[DFT-r2SCAN] cubic TmRuGa3 (No. 221): Tc for a Coulomb pseudopotential of 0.10 with 4f moments neglected = 0.31 K, Tc for a Coulomb pseudopotential of 0.16 with 4f moments neglected = 0.00 K
[DFT-r2SCAN] LiSr4Tm3Se8 (R-3m): Tc for a Coulomb pseudopotential of 0.10 with 4f moments neglected = 0.00 K, Tc for a Coulomb pseudopotential of 0.16 with 4f moments neglected = 0.00 K